{"compound": "Ag₃TaSSe₃", "space_group": "R3m, #160", "system": "+2% biaxial strain in the (11-20) plane, other dimensions held", "method": "PBEsol", "conduction-band effective mass [m_e]": 0.42}
{"compound": "MgHf₃N₄", "space_group": "Pm3̄m, #221", "method": "first-order quasi-harmonic phonons in HSE06 (with r²SCAN's k-mesh correction)", "HSE06 volume at 300 K including vibrational effects [Å^3/atom]": 11.36, "absolute ratio of negative- to positive-Grüneisen mode contributions to thermal expansion at 300 K (HSE06) [%]": 0.00}
{"compound": "Nb2Ni7", "space_group": "C2/m", "system": "(20-1) surface, no spin", "method": "r2SCAN", "E_vac − E_F [eV]": 4.51}
{"compound": "TlSbO₂", "space_group": "C2/c, #15", "system": "at 300 K", "method": "r²SCAN+rVV10", "frequency at 50% cumulative lattice thermal conductivity for 100 nm grains [cm⁻¹]": 41, "frequency at 90% cumulative lattice thermal conductivity for 100 nm grains [cm⁻¹]": 365}
{"compound": "V₈C₇", "space_group": "I4₁/amd, #141", "system": "no spin", "lab value": "V8C7 (phase not stated): band gap = 0 eV (metallic, no gap)", "method": "r2SCAN", "calculated energy gap [eV]": 0.00}
{"compound": "Li3BN2", "space_group": "P21/c", "system": "Co on Li's site, site 4e at 0.24 0.21 0.31", "method": "HSE06", "E(+/0) - E_VBM [eV]": 2.76, "E_CBM - E(+/0) [eV]": 1.95, "E(0/-) - E_VBM [eV]": 3.71, "E_CBM - E(0/-) [eV]": 0.99, "E(-/2-) - E_VBM [eV]": 4.30, "E_CBM - E(-/2-) [eV]": 0.40}
{"compound": "LiCuPaS₃", "space_group": "P2₁/m, #11", "method": "r²SCAN shifted to the HSE06 gap", "n_b(589 nm)": 2.45, "n (λ = 589 nm, E at 31° to a)": 2.97, "principal refractive index at 589 nm (axis inclined 18° to c)": 3.48}
{"compound": "GeS on PtSe2", "method": "r²SCAN+rVV10", "binding energy E_b [meV/Å^2]": 17.63, "interface spacing [angstrom]": 3.259, "interface dipole energy [eV]": -0.086}
{"compound": "Y₁₂Fe₆Al", "space_group": "Im3̄, #204", "method": "r2SCAN", "shear modulus G [GPa]": 28.4, "Young's modulus E [GPa]": 72.5, "Poisson ratio": 0.28, "crystallographic density D_x [g/cm^3]": 5.03, "bulk modulus B [GPa]": 54.1, "Ranganathan–Ostoja-Starzewski anisotropy index": 0.05}
{"compound": "α-Ti", "space_group": "P63/mmc", "system": "Zn substituting for Ti, 1 in 36", "method": "r2SCAN", "ΔE_sub [eV]": -0.33}
{"compound": "4H-SiC", "space_group": "P63mc", "lab value": "band gap = 3.26 eV (4H, below 5 K)", "method": "HSE06", "calculated energy gap [eV]": 3.15}
{"compound": "Sr₂Mg₂PdPtSi₄", "space_group": "C222, #21", "system": "+0.75% biaxial strain in the (100) plane", "method": "r2SCAN", "lowest zone-center optical phonon frequency (negative if imaginary) [cm⁻¹]": 77.34}
{"compound": "RuPd7", "space_group": "Fm-3m", "method": "r²SCAN + SOC", "magnetocrystalline anisotropy constant [MJ/m³]": 1.02, "magnetocrystalline anisotropy (MCA) [meV per magnetic atom]": 0.76}
{"compound": "In₀.₅₅Zn₀.₂₆W₀.₁₉O₁.₆₆ glass", "method": "r²SCAN+rVV10", "remark": "a learned potential made the glass", "mass density ρ_m [g/cm^3]": 6.72}
{"compound": "K₃GdV₂O₈", "space_group": "P2₁/m, #11", "method": "r2SCAN", "rms atomic displacement of potassium per Cartesian direction at 0 K [angstrom]": 0.063, "rms atomic displacement of gadolinium per Cartesian direction at 0 K [angstrom]": 0.035, "rms atomic displacement of vanadium per Cartesian direction at 0 K [angstrom]": 0.040, "rms atomic displacement of oxygen per Cartesian direction at 0 K [angstrom]": 0.069}
{"compound": "LaMg₂NbN₄", "space_group": "Pmn2₁, #31", "system": "Co substitutional on Mg (Co_Mg)", "method": "r²SCAN with HSE06 band edges", "unpaired-electron count n_unp at a net charge of +2": 5, "unpaired-electron count n_unp at a net charge of +1": 4, "unpaired-electron count n_unp at a net charge of 0": 3, "unpaired-electron count n_unp at a net charge of -1": 2}